DFT results

| Compound | Symmetry | Method | Result |
|---|---|---|---|
| LaMgPd4Al2 | R-3m, rhombohedral | DFT (r2SCAN) | per-atom electron population of the occupied Al(3p) states 2.3; normalized first moment of the occupied Al 3p projected density of states about E_F -3.14 eV |
| Hf2Ni2Bi | P4/mbm, tetragonal | DFT (r2SCAN) | per-atom electron population of the occupied Hf(5d) states 3.1; normalized first moment of the occupied Hf 5d projected density of states about E_F -2.67 eV; per-atom electron population of the occupied Ni(3d) states 8.9; normalized first moment of the occupied Ni 3d projected density of states about E_F -2.25 eV; per-atom electron population of the occupied Bi(6s) states 1.6; normalized first moment of the occupied Bi 6s projected density of states about E_F -12.18 eV |
| ordered YPd2Ga0.5Al1.5 | P-4m2, tetragonal | DFT (r2SCAN) | per-atom electron population of the occupied Ga(4p) states 2.3; normalized first moment of the occupied Ga 4p projected density of states about E_F -3.03 eV; per-atom electron population of the occupied Al(3p) states 2.2; normalized first moment of the occupied Al 3p projected density of states about E_F -2.86 eV |
| La3Mg3IrAu2 | P-62m | DFT (r2SCAN) | per-atom electron population of the occupied Au(5d) states 9.6; normalized first moment of the occupied Au 5d projected density of states about E_F -5.12 eV |
| C16H18AuCl2NO2 | P-1, triclinic | r2SCAN+rVV10 | per-atom electron population of the occupied C(2p) states 2.8; occupied C 2p band centre relative to the VBM -4.71 eV; per-atom electron population of the occupied O(2p) states 4.7; occupied O 2p band centre relative to the VBM -3.05 eV; per-atom electron population of the occupied Cl(3p) states 5.1; occupied Cl 3p band centre relative to the VBM -3.01 eV |
| Ba4LaPt3O12 | C2/m, monoclinic | DFT (r2SCAN) | per-atom electron population of the occupied Ba(5p) states 5.9; normalized first moment of the occupied Ba 5p projected density of states about E_F -11.66 eV; per-atom electron population of the occupied La(5d) states 1.4; normalized first moment of the occupied La 5d projected density of states about E_F -3.06 eV; per-atom electron population of the occupied La(4f) states 0.3; normalized first moment of the occupied La 4f projected density of states about E_F -1.93 eV |
| TlPbNpBr6 | P-31c, trigonal | r2SCAN+U | per-atom electron population of the occupied Tl(6s) states 2.0; occupied Tl 6s band centre relative to the VBM -4.18 eV; per-atom electron population of the occupied Tl(6p) states 0.7; per-atom electron population of the occupied Pb(6s) states 2.0; occupied Pb 6s band centre relative to the VBM -7.11 eV; per-atom electron population of the occupied Pb(6p) states 1.3 |
| RbTlNiCl6 | P312, trigonal | r2SCAN+U+rVV10 | per-atom electron population of the occupied Rb(4p) states 6.0; occupied Rb 4p band centre relative to the VBM -8.53 eV; per-atom electron population of the occupied Tl(6s) states 1.0; occupied Tl 6s band centre relative to the VBM -5.81 eV; per-atom electron population of the occupied Tl(6p) states 1.3; per-atom electron population of the occupied Ni(3d) states 8.3 |
| Cs4Ge(P2S6)2 | C2/c, monoclinic | r2SCAN+rVV10 | per-atom electron population of the occupied Cs(5p) states 6.0; occupied Cs 5p band centre relative to the VBM -7.10 eV; per-atom electron population of the occupied Ge(4s) states 1.2; occupied Ge 4s band centre relative to the VBM -10.28 eV; per-atom electron population of the occupied Ge(4p) states 2.2; per-atom electron population of the occupied P(3p) states 2.9 |
| LaSc6Zr2 | P-6m2 | DFT (r2SCAN) | per-atom electron population of the occupied La(5d) states 2.7; normalized first moment of the occupied La 5d projected density of states about E_F -1.10 eV; per-atom electron population of the occupied La(4f) states 0.1; normalized first moment of the occupied La 4f projected density of states about E_F -0.56 eV; per-atom electron population of the occupied Sc(3d) states 1.8; normalized first moment of the occupied Sc 3d projected density of states about E_F -0.89 eV |
| LaMg2Sn2 | I4/mmm, tetragonal | DFT (r2SCAN) | per-atom electron population of the occupied La(5d) states 2.2; normalized first moment of the occupied La 5d projected density of states about E_F -1.91 eV; per-atom electron population of the occupied La(4f) states 0.2; normalized first moment of the occupied La 4f projected density of states about E_F -1.13 eV; per-atom electron population of the occupied Sn(5s) states 1.5; normalized first moment of the occupied Sn 5s projected density of states about E_F -7.70 eV |
| LiInTeS | Cc, monoclinic | r2SCAN+rVV10 | per-atom electron population of the occupied In(5s) states 1.0; occupied In 5s band centre relative to the VBM -5.88 eV; per-atom electron population of the occupied In(5p) states 1.6; per-atom electron population of the occupied Te(5s) states 1.7; occupied Te 5s band centre relative to the VBM -10.24 eV; per-atom electron population of the occupied Te(5p) states 4.6 |
| Ag9Zn2Ga | P4/mmm, tetragonal | DFT (r2SCAN) | per-atom electron population of the occupied Ga(4p) states 2.6; normalized first moment of the occupied Ga 4p projected density of states about E_F -3.32 eV |
| C18H10Br2N2O4 | P2_1/c, monoclinic | r2SCAN+rVV10 | per-atom electron population of the occupied N(2p) states 3.5; occupied N 2p band centre relative to the VBM -4.91 eV; per-atom electron population of the occupied Br(4p) states 5.0; occupied Br 4p band centre relative to the VBM -2.55 eV |
| K3Na3GeI8 | R-3m | r2SCAN+rVV10 | per-atom electron population of the occupied K(3p) states 6.0; occupied K 3p band centre relative to the VBM -12.96 eV; per-atom electron population of the occupied Ge(4s) states 2.0; occupied Ge 4s band centre relative to the VBM -6.17 eV; per-atom electron population of the occupied Ge(4p) states 1.8; per-atom electron population of the occupied I(5p) states 5.6 |
| EuY2TaO7 | Cmcm, orthorhombic | DFT (r2SCAN) | per-atom electron population of the occupied Ta(5d) states 2.3; occupied Ta 5d band centre relative to the VBM -4.34 eV; per-atom electron population of the occupied O(2p) states 4.9; occupied O 2p band centre relative to the VBM -2.51 eV |
| LaIrGa | Pnma, orthorhombic | DFT (r2SCAN) | per-atom electron population of the occupied La(5d) states 2.2; normalized first moment of the occupied La 5d projected density of states about E_F -2.73 eV; per-atom electron population of the occupied La(4f) states 0.2; normalized first moment of the occupied La 4f projected density of states about E_F -1.86 eV; per-atom electron population of the occupied Ir(5d) states 8.0; normalized first moment of the occupied Ir 5d projected density of states about E_F -2.44 eV |
| KCoRhSe3 | P2_1/m, monoclinic | DFT (r2SCAN) | per-atom electron population of the occupied K(3p) states 6.0; occupied K 3p band centre relative to the VBM -14.40 eV; per-atom electron population of the occupied Co(3d) states 7.6; occupied Co 3d band centre relative to the VBM -2.63 eV; per-atom electron population of the occupied Rh(4d) states 8.0; occupied Rh 4d band centre relative to the VBM -2.55 eV |
| Lu4Zr3O12 | P-1 | DFT (r2SCAN) | per-atom electron population of the occupied Lu(5d) states 1.2; occupied Lu 5d band centre relative to the VBM -2.66 eV; per-atom electron population of the occupied Lu(4f) states 14; occupied Lu 4f band centre relative to the VBM -1.46 eV; per-atom electron population of the occupied Zr(4d) states 1.7; occupied Zr 4d band centre relative to the VBM -3.08 eV |
| TlW2MoO8 | P-3m1, trigonal | r2SCAN+U | per-atom electron population of the occupied Tl(6s) states 1.9; occupied Tl 6s band centre relative to the VBM -3.41 eV; per-atom electron population of the occupied Tl(6p) states 0.4; occupied Tl 6p band centre relative to the VBM -4.11 eV; per-atom electron population of the occupied W(5d) states 3.1; occupied W 5d band centre relative to the VBM -5.13 eV |
| NiMnIO6 | C2/c, monoclinic | r2SCAN+U | per-atom electron population of the occupied O(2p) states 5.0; occupied O 2p band centre relative to the VBM -3.65 eV |
| Ta2MnPt9 | P4/mmm, tetragonal | DFT (r2SCAN) | per-atom electron population of the occupied Ta(5d) states 3.8; normalized first moment of the occupied Ta 5d projected density of states about E_F -4.62 eV; per-atom electron population of the occupied Mn(3d) states 5.4; normalized first moment of the occupied Mn 3d projected density of states about E_F -3.38 eV; per-atom electron population of the occupied Pt(5d) states 9.0; normalized first moment of the occupied Pt 5d projected density of states about E_F -4.24 eV |
| Y2ZrPt2 | P4/mbm, tetragonal | DFT (r2SCAN) | per-atom electron population of the occupied Y(4d) states 2.0; normalized first moment of the occupied Y 4d projected density of states about E_F -2.24 eV; per-atom electron population of the occupied Zr(4d) states 3.0; normalized first moment of the occupied Zr 4d projected density of states about E_F -2.18 eV; per-atom electron population of the occupied Pt(5d) states 8.9; normalized first moment of the occupied Pt 5d projected density of states about E_F -3.78 eV |
| CePO4 | P21/c | r2SCAN+U | per-atom electron population of the occupied Ce(5d) states 1.1; occupied Ce 5d band centre relative to the VBM -5.61 eV; per-atom electron population of the occupied Ce(4f) states 1.2; occupied Ce 4f band centre relative to the VBM -0.23 eV; per-atom electron population of the occupied P(3p) states 1.0; occupied P 3p band centre relative to the VBM -7.26 eV |
| KF4 | P4/mbm | DFT (r2SCAN) | per-atom electron population of the occupied K(3p) states 6.0; occupied K 3p band centre relative to the VBM -9.91 eV; per-atom electron population of the occupied F(2p) states 5.2; occupied F 2p band centre relative to the VBM -2.20 eV |
| TlAgSr2I6 | R3, rhombohedral | r2SCAN+rVV10 | per-atom electron population of the occupied Tl(6s) states 2.0; occupied Tl 6s band centre relative to the VBM -4.10 eV; per-atom electron population of the occupied Tl(6p) states 1.0; per-atom electron population of the occupied Ag(4d) states 10; occupied Ag 4d band centre relative to the VBM -2.65 eV; per-atom electron population of the occupied I(5p) states 5.6 |
| C16H12F3NO4S | P-1, triclinic | r2SCAN+rVV10 | per-atom electron population of the occupied C(2p) states 2.7; occupied C 2p band centre relative to the VBM -4.70 eV; per-atom electron population of the occupied H(1s) states 0.7; occupied H 1s band centre relative to the VBM -5.22 eV; per-atom electron population of the occupied O(2p) states 4.6; occupied O 2p band centre relative to the VBM -3.80 eV |
| Remeika phase Sm3Co4Sn13 | - | DFT (r2SCAN) | per-atom electron population of the occupied Sn(5p) states 2.6; normalized first moment of the occupied Sn 5p projected density of states about E_F -3.35 eV |
| LaY2HfN4 | P2/m, monoclinic | DFT (r2SCAN) | per-atom electron population of the occupied Hf(5d) states 2.0; normalized first moment of the occupied Hf 5d projected density of states about E_F -3.76 eV; per-atom electron population of the occupied N(2p) states 4.1; normalized first moment of the occupied N 2p projected density of states about E_F -3.51 eV |
| BiHfSnO6 | P4_2nm, tetragonal | DFT (r2SCAN) | per-atom electron population of the occupied Sn(5s) states 0.6; normalized first moment of the occupied Sn 5s projected density of states about E_F -7.41 eV; per-atom electron population of the occupied Sn(5p) states 0.8; normalized first moment of the occupied Sn 5p projected density of states about E_F -4.99 eV; per-atom electron population of the occupied O(2p) states 5.0; normalized first moment of the occupied O 2p projected density of states about E_F -3.39 eV |
| LaZnGa | P6_3/mmc, hexagonal | DFT (r2SCAN) | per-atom electron population of the occupied La(5d) states 2.2; normalized first moment of the occupied La 5d projected density of states about E_F -1.99 eV; per-atom electron population of the occupied La(4f) states 0.1; normalized first moment of the occupied La 4f projected density of states about E_F -1.33 eV; per-atom electron population of the occupied Zn(3d) states 9.9; normalized first moment of the occupied Zn 3d projected density of states about E_F -7.38 eV |
| CaPt4Au | F-43m | DFT (r2SCAN) | per-atom electron population of the occupied Pt(5d) states 9.1; normalized first moment of the occupied Pt 5d projected density of states about E_F -3.10 eV; per-atom electron population of the occupied Au(5d) states 9.8; normalized first moment of the occupied Au 5d projected density of states about E_F -3.63 eV |